Computed values

[HSE] C4HfNbSi2 in P3m1: unit cell volume = 100.9 Å³, number of atoms in the cell = 8
[revTPSS] GePt in F-43m: unit-cell volume = 171.8 Å³, number of atoms in the cell = 8, volume per atom = 21.48 Å³
[HSEsol] Au4BaCaSi4 in Cmmm: unit-cell volume (20 atoms) = 390.4 Å³
[r²SCAN] AlO in I4/mmm: conventional cell volume (Z = 4) = 101.8 Å³, volume per atom = 12.73 Å³